## AgMnCdAlO₄ (I4̄, No. 82)
PET-OMat-S (machine-learned potential) results
cell volume (Z = 2): 227.1 Å³

## palladium ditelluride (P3̄m1, No. 164)
r2SCAN meta-GGA results
cell volume (Z = 1): 75.15 Å³